DFT results

compound	symmetry	system	method	remark	substitution energy [eV]
Nb3B2	P4/mbm	gallium atom occupying a boron lattice site (GaB), 1 in 12	rev-vdW-DF2	doubtful: it includes the strain energy of another functional's geometry	1.9